Simulation summary

When the bismuth palladium oxide BiPd3O6 [Cmmm] is calculated with r²SCAN, harmonic, at constant volume, the harmonic heat capacity CV at 298 K (r2SCAN) is 198 J/(mol K). When Ti3S2Se4 [P3m1] is calculated with PBEsol+DMFT, the Sommerfeld coefficient is 4.473 mJ/(mol K²). We ran r2SCAN on the titanium nickel silicide Ti4NiSi4 [Pnma] and found that its hull distance is 27 meV per atom, its atomisation energy per atom is 5.47 eV/atom, its density of states at the Fermi energy is 0.56 per eV per atom, its Sommerfeld constant without mass enhancement is 11.97 mJ/(mol K²) and its theoretical density is 4.79 g cm⁻³. When the zirconium molybdenum oxide ZrMoO5 [P-1] is calculated with PET-MAD, harmonic, at constant volume, on a structure that the potential relaxed and DFT didn't, the harmonic heat capacity at 298 K by a learned potential is 130.2 J/(mol K). We ran PET-OMAD-S (machine-learned potential) on Mg2Cd3S5 [I-4m2] and found that its lowest Γ-point phonon frequency excluding acoustic modes (imaginary reported as negative) is 42.07 cm^-1, its mean linear expansion coefficient α at 300 K is 3.509 10⁻⁶/K, its overall Grueneisen parameter (T = 300 K) is 0.387, its heat capacity at constant pressure (300 K) is 227.5 J/(mol K) and its entropy at 298.15 K is 332.6 J/(mol K). We ran PBEsol on CuSiAsS [R3m] and found that its entropy at 298.15 K is 110.72 J/(mol K). When TiSn6F16 [C2/c] is calculated with r²SCAN+rVV10, the vibrational entropy at 50 K is 113 J/(mol K), the vibrational entropy at 100 K is 276 J/(mol K), the vibrational entropy at 200 K is 543 J/(mol K), the vibrational entropy at 298 K is 734 J/(mol K), the vibrational entropy at 600 K is 1109 J/(mol K) and the vibrational entropy at 1000 K is 1396 J/(mol K). We ran PBEsol+DMFT on Co2PtNi intermetallic [Pmma] (at 8 gigapascals) and found that its Sommerfeld coefficient is 57.80 mJ/(mol K²). When the strontium yttrium bismuth phosphide Sr2Y2Bi2P [I4/mmm] is calculated with r²SCAN+rVV10, the hull distance is 110 meV per atom, the atomisation energy per atom is 4.23 eV/atom, the density of states at the Fermi energy is 0.61 per eV per atom, the Sommerfeld constant without mass enhancement is 10.15 mJ/(mol K²), the theoretical density is 5.67 g cm⁻³ and the formation energy with SOC is -1.183 eV/atom. When Ti2MoNi [Fm-3m] is calculated with PBEsol, the lowest Γ-point phonon frequency excluding acoustic modes (imaginary reported as negative) is 207.8 cm^-1, the mean linear expansion coefficient α at 300 K is 8.035 10⁻⁶/K, the overall Grueneisen parameter (T = 300 K) is 1.598, the heat capacity at constant pressure (300 K) is 94.52 J/(mol K) and the entropy at 298.15 K is 111.24 J/(mol K). When Ru4Ag2Cu5Ni intermetallic [Cm] is calculated with PBEsol+DMFT, the Sommerfeld coefficient is 58.85 mJ/(mol K²). We ran PBEsol+DMFT on Hf2CoCu intermetallic [P4/mmm] and found that its Sommerfeld coefficient is 11.476 mJ/(mol K²). We ran r²SCAN+rVV10 on the magnesium zinc telluride MgZnTe2 [Pna2_1] and found that its vibrational entropy at 50 K is 27.2 J/(mol K), its vibrational entropy at 100 K is 65.2 J/(mol K), its vibrational entropy at 200 K is 121.2 J/(mol K), its vibrational entropy at 298 K is 158.0 J/(mol K), its vibrational entropy at 600 K is 226.0 J/(mol K) and its vibrational entropy at 1000 K is 276.4 J/(mol K). When Cr4Fe intermetallic [C2/m] is calculated with r2SCAN, the hull distance is 157 meV per atom, the atomisation energy per atom is 3.57 eV/atom, the density of states at the Fermi energy is 0.07 per eV per atom, the Sommerfeld constant without mass enhancement is 0.80 mJ/(mol K²) and the theoretical density is 7.04 g cm⁻³. When MgHfCo2 [Fm-3m] is calculated with PBEsol+DMFT, the Sommerfeld coefficient is 3.000 mJ/(mol K²). We ran r2SCAN on La3Ga2Al4 intermetallic [C2/m] and found that its hull distance is 12 meV per atom, its atomisation energy per atom is 4.17 eV/atom, its density of states at the Fermi energy is 0.50 per eV per atom, its Sommerfeld constant without mass enhancement is 10.62 mJ/(mol K²) and its theoretical density is 4.89 g cm⁻³. We ran r2SCAN on ScMgPtCu intermetallic [F-43m] and found that its hull distance is 25 meV per atom, its atomisation energy per atom is 4.54 eV/atom, its density of states at the Fermi energy is 0.53 per eV per atom, its Sommerfeld constant without mass enhancement is 4.96 mJ/(mol K²), its theoretical density is 8.34 g cm⁻³ and its formation energy with SOC is -0.697 eV/atom. We ran a learned potential, harmonic, on a structure that the potential relaxed and DFT didn't on Sc2GeSe [R-3m] and found that its upper-to-lower edge frequency ratio of the lowest phonon band gap (machine-learning potential, 1 if no gap) is 1, its ZPE (MLIP) is 33.4 meV per atom and its S_vib (298 K, MLIP) is 123.6 J/(mol K). When Hf3Zn2 intermetallic [P4/mmm] is calculated with r2SCAN, the hull distance is 34 meV per atom, the atomisation energy per atom is 4.59 eV/atom, the density of states at the Fermi energy is 0.50 per eV per atom, the Sommerfeld constant without mass enhancement is 5.85 mJ/(mol K²), the theoretical density is 11.87 g cm⁻³ and the formation energy with SOC is -0.186 eV/atom. We ran r2SCAN on the calcium scandium sulfide CaSc5S6 [C2/m] and found that its hull distance is 41 meV per atom, its atomisation energy per atom is 5.47 eV/atom, its density of states at the Fermi energy is 0.45 per eV per atom, its Sommerfeld constant without mass enhancement is 12.7 mJ/(mol K²) and its theoretical density is 3.45 g cm⁻³. When Ca3Mg2Au4 intermetallic [C2/m] is calculated with r2SCAN, the hull distance is 35 meV per atom, the atomisation energy per atom is 3.31 eV/atom, the density of states at the Fermi energy is 0.50 per eV per atom, the Sommerfeld constant without mass enhancement is 10.53 mJ/(mol K²), the theoretical density is 7.46 g cm⁻³ and the formation energy with SOC is -0.726 eV/atom. We ran r²SCAN+rVV10 on Rb2PbThSe4 [P2/m] and found that its vibrational entropy at 50 K is 68.8 J/(mol K), its vibrational entropy at 100 K is 166.4 J/(mol K), its vibrational entropy at 200 K is 291.2 J/(mol K), its vibrational entropy at 298 K is 368.8 J/(mol K), its vibrational entropy at 600 K is 506.4 J/(mol K) and its vibrational entropy at 1000 K is 608.0 J/(mol K). We ran r²SCAN+rVV10 on C6H6AgClO4 [Cmcm] and found that its vibrational entropy at 50 K is 49 J/(mol K), its vibrational entropy at 100 K is 110 J/(mol K), its vibrational entropy at 200 K is 196 J/(mol K), its vibrational entropy at 298 K is 265 J/(mol K), its vibrational entropy at 600 K is 439 J/(mol K) and its vibrational entropy at 1000 K is 612 J/(mol K). We ran r2SCAN on Ca3Zn8In intermetallic [R3m] and found that its hull distance is 91 meV per atom, its atomisation energy per atom is 1.94 eV/atom, its density of states at the Fermi energy is 0.38 per eV per atom, its Sommerfeld constant without mass enhancement is 10.7 mJ/(mol K²) and its theoretical density is 5.52 g cm⁻³. We ran r2SCAN on Hf4CuZn [P4/mmm] and found that its hull distance is 2 meV per atom, its atomisation energy per atom is 5.31 eV/atom, its density of states at the Fermi energy is 0.57 per eV per atom, its Sommerfeld constant without mass enhancement is 8.04 mJ/(mol K²), its theoretical density is 12.25 g cm⁻³ and its formation energy with SOC is -0.178 eV/atom. When the sodium gadolinium oxide NaGdO2 [I4_1/amd] is calculated with r2SCAN, the constant-volume heat capacity at 50 K is 16.0 J/(mol K), the constant-volume heat capacity at 100 K is 40.8 J/(mol K), the constant-volume heat capacity at 200 K is 72.8 J/(mol K), the constant-volume heat capacity at 298 K is 85.2 J/(mol K), the constant-volume heat capacity at 600 K is 95.6 J/(mol K) and the constant-volume heat capacity at 1000 K is 98.4 J/(mol K). We ran r2SCAN on amorphous Zr77Ti16B7 (remark: a learned potential made the glass; some cells are partly ordered) and found that its DOS at EF is 1.1 per eV per atom and its noninteracting Sommerfeld coefficient is 3.2 ×10⁻⁴ k_B/K per atom. We ran PBEsol+DMFT on TiAg3 [I4/mmm] and found that its Sommerfeld coefficient is 17.512 mJ/(mol K²). When Sr6(BP4O16)(PO4) [I-4c2] is calculated with r2SCAN, the vibrational entropy at 50 K is 58 J/(mol K), the vibrational entropy at 100 K is 192 J/(mol K), the vibrational entropy at 200 K is 432 J/(mol K), the vibrational entropy at 298 K is 627 J/(mol K), the vibrational entropy at 600 K is 1059 J/(mol K) and the vibrational entropy at 1000 K is 1430 J/(mol K). When Sc4NIBr4 [C2/m] is calculated with r²SCAN+rVV10, the hull distance is 23 meV per atom, the atomisation energy per atom is 4.61 eV/atom, the density of states at the Fermi energy is 0.10 per eV per atom, the Sommerfeld constant without mass enhancement is 2.4 mJ/(mol K²), the theoretical density is 4.64 g cm⁻³ and the formation energy with SOC is -1.699 eV/atom. When amorphous Sn65Zn25Ga10 oxide is calculated with r²SCAN+rVV10 (remark: a learned potential made the glass), the vibrational entropy at 300 K is 2.43 k_B per atom and the ZPE is 66.9 meV per atom. When NiRh3Ga2 [P4/mmm] is calculated with r2SCAN, the hull distance is 52 meV per atom, the atomisation energy per atom is 4.93 eV/atom, the density of states at the Fermi energy is 0.43 per eV per atom, the Sommerfeld constant without mass enhancement is 6.00 mJ/(mol K²) and the theoretical density is 10.65 g cm⁻³.